First-principles data

r²SCAN predicts that tetragonal SrYIn2 in P4/mmm has a principal EFG component V_zz at the Sr site of 1.93 ×10²¹ V/m², a η of the EFG at Sr of 0.00, a magnitude of e²qQ/h at the Sr site of 14.2 MHz, a highest pure quadrupole resonance frequency of strontium of 2.37 MHz, a principal EFG component V_zz at the Y site of -1.01 ×10²¹ V/m² and a η of the EFG at Y of 0.00.